Calculated properties

compound & symmetry & case & method & remark & result \\
\hline
rhombohedral SnZnPd4Sc2 & R-3m & - & r2SCAN & - & field gradient Vzz (Sc) 0.13 ×10²¹ V/m²; field gradient's asymmetry (Sc) 0.00; quadrupole coupling size (Sc) 0.682 MHz; highest NQR line (Sc) 0.146 MHz; field gradient Vzz (Zn) -0.25 ×10²¹ V/m²; field gradient's asymmetry (Zn) 0.00 \\
hexagonal La(0001) on top of tetragonal Zr9S2(001) & - & - & r2SCAN+rVV10 & - & work of separation 2.42 J/m²; shortest distance across 2.94 Å; contact potential -0.31 eV \\
NiPtBi4 & P21/c & - & r2SCAN+rVV10 & - & formation energy -0.11 eV per atom \\
rhombohedral Mo2Ta4C5 & R-3m & (01-18)-oriented surface & r2SCAN & - & work function 3.56 eV \\
LiMgVO4 & Cmcm & - & r2SCAN shifted to the HSE06 gap & - & refractive index at long wavelengths 1.94; electronic permittivity 3.76; refractive index at 589 nm 1.98; birefringence at long wavelengths 0.075; birefringence at 589 nm 0.080; Abbe number 29 \\
Nb12Al3Sn & Pmmm & - & r2SCAN & - & mean Bader basin volume (Nb) 18.0 Å³; mean Bader basin volume (Al) 15.1 Å³; mean Bader basin volume (Sn) 22.6 Å³ \\
BaMgGaSn2 & I-4m2 & - & r2SCAN & - & elastic constant (C11) 53.5 GPa; elastic constant (C12) 29.5 GPa; elastic constant (C13) 36.6 GPa; elastic constant (C33) 54.3 GPa; elastic constant (C44) 10.1 GPa; elastic constant (C66) 19.5 GPa \\
rhombohedral Ru9ScY2 & R-3m & - & SevenNet-0 (machine-learned potential) & - & bulk modulus 207 GPa \\
orthorhombic ZnCaBaS3 & Cmcm & - & r2SCAN with spin–orbit coupling & - & valence spin splitting 0.00 meV; valence spin splitting coefficient α 0.00 eV Å; conduction spin splitting 0.00 meV; conduction spin splitting coefficient α 0.00 eV Å \\
Pm-3m Ti3AlN(100) on I41/amd YPO4(110), fit 2 & - & - & r2SCAN+rVV10 with HSE06 band edges & this method failed a lab check: a barrier's change between two metals on one substrate & electron barrier 2.60 eV; hole barrier 5.27 eV \\
orthorhombic AuCs2As & Cmcm & -0.75% (001) biaxial strain & PBEsol & doubtful & mean electronic relative permittivity 7.607; long-wavelength refractive index (mean over directions) 2.758 \\
monoclinic lanthanum diarsenide & Cc & O at the As position (OAs), 4a site (0.2, 0.38, 0.1), most favorable growth conditions for the defect & r2SCAN with HSE06 band edges & - & formation energy with Fermi level at valence band top (charge +1) 0.98 eV; formation energy with Fermi level at valence band top (charge 0) 1.97 eV; formation energy with Fermi level at valence band top (charge -1) 2.35 eV \\
LuScTl2Se4 & P2/m & - & r2SCAN & - & bulk modulus 47 GPa \\
orthorhombic TiMnMgS4 & Imma & - & r2SCAN & - & shear modulus 24.3 GPa; Young's modulus 65.6 GPa; Poisson ratio 0.35; density 3.03 g/cm³; hydrostatic bulk modulus 73.5 GPa; universal anisotropy index 1.7 \\
orthorhombic HfCa7N6 & Ibam & - & r2SCAN & - & nearest neighbours (Hf–N) 2.05 Å; nearest neighbours (Ca–N) 2.36 Å \\
tetragonal Ni2Pt7Cu5W2 & I-42m & - & r2SCAN & - & density of states within about 0.4 eV of the Fermi level 0.665 states/eV per atom \\
Cs2Ni3S4 & P63/mmc & Cs vacancy & r2SCAN+rVV10 with HSE06 band edges & - & unpaired electrons (charge +1) 0.00; unpaired electrons (charge 0) 1; unpaired electrons (charge -1) 0.00 \\
triclinic MoNb2O8 & P1 & - & r2SCAN & - & electron density of states mass 1.4 m_e; effective density of conduction states at 300 K 4e+19 per cm³; distance to the next conduction band 0.24 eV; hole mass 2.3 m_e; hole density of states mass 3.8 m_e; effective density of valence states at 300 K 1.9e+20 per cm³ \\
ScNbRh6 & P-6m2 & - & r2SCAN & - & mean interband ε2 from 800 to 2500 nm 45 \\
orthorhombic ZnAuTa2 & Cmm2 & - & PBEsol & - & formation energy -0.09 eV per atom \\
amorphous O0.6667Si0.3333 & - & Hf at the Si position (HfSi), mean across sites & r2SCAN & the same calculation in HSE06 failed its lab check; a learned potential made the glass & transition level above valence band (0/-1) 6.44 eV \\
monoclinic NbCaSr2O6 & P21/c & neutral vacancy on the Nb sublattice (VNb), 40-atom supercell, referenced to the pure elements & PBEsol & - & formation energy 10.82 eV \\
Fe3(P2O7)2 & P21/c & - & r2SCAN+U & - & energy above hull 22 meV/atom; density 3.48 g/cm³ \\
triclinic magnesium pyrosulfate & P-1 & holes & HSE06 with spin–orbit coupling & The holes are so heavy that they may hop rather than move in bands, which the calculation assumes & Seebeck coefficient at 300 K (doping 1e+18 per cm³) 748 μV/K; Seebeck coefficient at 300 K (doping 1e+19 per cm³) 550 μV/K; Seebeck coefficient at 300 K (doping 1e+20 per cm³) 351 μV/K; Seebeck coefficient at 300 K (doping 1e+21 per cm³) 146 μV/K \\
monoclinic Sn2Zn2As3P & C2 & - & r2SCAN+rVV10 & - & field gradient Vzz (P) -6.24 ×10²¹ V/m²; field gradient's asymmetry (P) 0.71 \\
orthorhombic AgLuCsSe3 & Cmcm & - & r2SCAN+rVV10 & - & volume 28.7 Å³ per atom \\
tetragonal Cu2Pr2O2TeSe & P4mm & - & HSE06 & 4f levels left out & computed least direct gap 2.18 eV; computed band gap with spin-orbit coupling 2.04 eV; computed least direct gap with spin-orbit coupling 2.04 eV \\
RbBe2P3O10 & C2/c & - & r2SCAN & without LO-TO splitting & highest zone-center phonon 1289 cm⁻¹ \\
triclinic GaBa2HP4O14 & P-1 & - & HSE06 & - & computed least direct gap 7.48 eV; computed band gap with spin-orbit coupling 7.31 eV \\
hexagonal Cu3Ti2Si & P63/mmc & - & r2SCAN & - & wavelength (dip in reflectance) 500 nm; reflectance (dip in reflectance) 51 % \\
alpha-V2O5 & Pmmn & self-trapped hole & r2SCAN+rVV10 & - & trapping energy 0.38 eV; level above valence band 1.25 eV; distortion energy 0.87 eV; hopping barrier 0.16 eV \\
monoclinic CaNbP2O8 & C2/m & (001)-oriented surface, terminated by a half layer of Ca over O & r2SCAN & - & outer atoms move out from slab middle (Ca) -0.35 Å \\